{"formula": "monoclinic SrAl4O7(100) deposited on tetragonal MnO2(100)", "xc": "r2SCAN+rVV10 with HSE06 band edges", "valence band offset ΔE_v (positive if lower in MnO2) [eV]": -1.52, "conduction band offset ΔE_c (positive if lower in MnO2) [eV]": 2.30}
{"formula": "monoclinic Al2O3(100) deposited on rhombohedral Cs2O(10-14)", "xc": "r2SCAN+rVV10 with HSE06 band edges", "valence band offset ΔE_v (positive if lower in Cs2O) [eV]": -2.98, "conduction band offset ΔE_c (positive if lower in Cs2O) [eV]": 1.39}
{"formula": "zircon-type ZrSiO4(100) deposited on trigonal Te(10-10)", "xc": "r2SCAN+rVV10 with HSE06 band edges", "valence band offset ΔE_v (positive if lower in Te) [eV]": -3.50, "conduction band offset ΔE_c (positive if lower in Te) [eV]": 2.58}
{"formula": "orthorhombic PbZrO3(011) deposited on orthorhombic GeS(100)", "xc": "r2SCAN+rVV10 with HSE06 band edges", "valence band offset ΔE_v (positive if lower in GeS) [eV]": -1.90, "conduction band offset ΔE_c (positive if lower in GeS) [eV]": -0.0527}
{"formula": "F-43m CuI(110) on Pn-3m Cu2O(110)", "xc": "r2SCAN+rVV10 with HSE06 band edges", "valence band offset ΔE_v (positive if lower in Cu2O) [eV]": 0.66, "conduction band offset ΔE_c (positive if lower in Cu2O) [eV]": 1.26}
{"formula": "cubic GaSb(110) deposited on tetragonal ZrO2(001), coincidence cell 2", "xc": "r2SCAN+rVV10 with HSE06 band edges", "valence band offset ΔE_v (positive if lower in ZrO2) [eV]": 4.22, "conduction band offset ΔE_c (positive if lower in ZrO2) [eV]": -0.857}
{"formula": "rhombohedral GeSb2Te4(0001) deposited on c-BN(110)", "xc": "r2SCAN+rVV10 with HSE06 band edges", "valence band offset ΔE_v (positive if lower in BN) [eV]": 3.32}
{"formula": "cubic InP(110) deposited on ferroelectric orthorhombic ZrO2(110)", "xc": "r2SCAN+rVV10 with HSE06 band edges", "valence band offset ΔE_v (positive if lower in ZrO2) [eV]": 2.54, "conduction band offset ΔE_c (positive if lower in ZrO2) [eV]": -1.58}
{"formula": "cubic CdSe(100) deposited on tetragonal BaTiO3(100)", "xc": "r2SCAN+rVV10 with HSE06 band edges", "valence band offset ΔE_v (positive if lower in BaTiO3) [eV]": 2.23, "conduction band offset ΔE_c (positive if lower in BaTiO3) [eV]": 0.340}
{"formula": "I-42d AgAlTe2(101) on R-3m Bi2Te3(0001)", "xc": "r2SCAN+rVV10 with HSE06 band edges", "valence band offset ΔE_v (positive if lower in Bi2Te3) [eV]": 0.105, "conduction band offset ΔE_c (positive if lower in Bi2Te3) [eV]": 1.81}
{"formula": "Fm-3m PbS(100) on Fd-3m Si(100)", "xc": "r2SCAN+rVV10 with HSE06 band edges", "valence band offset ΔE_v (positive if lower in Si) [eV]": 0.18}
{"formula": "orthorhombic Si2CN4(100) deposited on cubic SrSe(100)", "xc": "r2SCAN+rVV10 with HSE06 band edges", "valence band offset ΔE_v (positive if lower in SrSe) [eV]": -0.88, "conduction band offset ΔE_c (positive if lower in SrSe) [eV]": 1.95}
{"formula": "tetragonal MgH2(100) deposited on rock-salt MgO(100)", "xc": "r2SCAN+rVV10 with HSE06 band edges", "valence band offset ΔE_v (positive if lower in MgO) [eV]": 0.296, "conduction band offset ΔE_c (positive if lower in MgO) [eV]": -1.52}
{"formula": "P-3m1 Tm2O2S(0001) on I4/mmm Bi2O2Se(101)", "xc": "r2SCAN+rVV10 with HSE06 band edges", "remark": "4f levels left out", "valence band offset ΔE_v (positive if lower in Bi2O2Se) [eV]": -0.32}
{"formula": "hexagonal ZnO(11-20) deposited on monoclinic InGa3N4(010) [wurtzite (11-20)]", "xc": "r2SCAN+rVV10 with HSE06 band edges", "valence band offset ΔE_v (positive if lower in InGa3N4) [eV]": -0.922, "conduction band offset ΔE_c (positive if lower in InGa3N4) [eV]": -0.588}